1. BaCu2Se6Te2 in P-1, triclinic: r2SCAN+rVV10 energy above the convex hull 97 meV/atom, cohesive energy per atom 3.33 eV/atom, D_calc 5.51 g cm⁻³, formation energy per atom including spin-orbit coupling -0.446 eV/atom
2. CeNaSe4 in P4/nbm, tetragonal: r2SCAN+rVV10 energy above the convex hull 20 meV/atom, cohesive energy per atom 4.01 eV/atom, D_calc 5.28 g cm⁻³
3. C16H12Br2N2 in Cc, monoclinic: r2SCAN+rVV10 energy above the convex hull 282 meV/atom, cohesive energy per atom 5.11 eV/atom, D_calc 1.88 g cm⁻³
4. I6In2NaU in R3, rhombohedral: r2SCAN+U energy above the convex hull 28 meV/atom, D_calc 4.61 g cm⁻³
5. CaCuFSe in P4/nmm, tetragonal: r2SCAN energy above the convex hull 11 meV/atom, cohesive energy per atom 4.57 eV/atom, D_calc 5.13 g cm⁻³
6. Ba2Te6Tl3U in C2/m, monoclinic: r2SCAN+rVV10 energy above the convex hull 28 meV/atom, cohesive energy per atom 3.79 eV/atom, D_calc 6.74 g cm⁻³, formation energy per atom including spin-orbit coupling -1.053 eV/atom
7. AlK2LiP2 in Ibam, orthorhombic: r2SCAN energy above the convex hull 0.0 meV/atom, cohesive energy per atom 3.07 eV/atom, D_calc 2.09 g cm⁻³
8. Na3Pu2SbTe6 in C2/m, monoclinic: r2SCAN+rVV10 energy above the convex hull 2 meV/atom, cohesive energy per atom 3.47 eV/atom, D_calc 6.23 g cm⁻³
9. C6H8N2O3S in P21/c: r2SCAN+rVV10 energy above the convex hull 170 meV/atom, cohesive energy per atom 4.71 eV/atom, D_calc 1.71 g cm⁻³
10. Bi2Fe4O9 in Pbam: r2SCAN+U energy above the convex hull 0.0 meV/atom, D_calc 6.35 g cm⁻³, formation energy per atom including spin-orbit coupling -1.536 eV/atom; vs experimental value: density 6530 kg/m³
11. beta-MnS in F-43m: r2SCAN energy above the convex hull 0.0 meV/atom, cohesive energy per atom 4.21 eV/atom, D_calc 3.40 g cm⁻³; vs experimental value: density 3.3 g/cm³ (β, cubic, 298 K); MnS (phase not stated): cohesive energy 185 kcal/mol (four-coordinate structure)
12. langbeinite-type Be3Ca2Cs2F12: r2SCAN energy above the convex hull 0.0 meV/atom, cohesive energy per atom 5.13 eV/atom, D_calc 3.31 g cm⁻³